First-principles data

With HSE06+SOC, we obtain for free holes in half-Heusler HfIrBi an absolute Seebeck coefficient S(T = 300 K) at doping level N = 1e+18 cm⁻³ of -13 μV/K, an absolute Seebeck coefficient S(T = 300 K) at doping level N = 1e+19 cm⁻³ of 175 μV/K, an absolute Seebeck coefficient S(T = 300 K) at doping level N = 1e+20 cm⁻³ of 103 μV/K and an absolute Seebeck coefficient S(T = 300 K) at doping level N = 1e+21 cm⁻³ of 36 μV/K.
Calculations on Ni<sub>3</sub>CuZn<sub>2</sub> (space group P4/mmm, No. 123) with r²SCAN yield a product of resistivity and electron mean free path along the least favourable axis of 15.9 ×10⁻¹⁶ Ω m².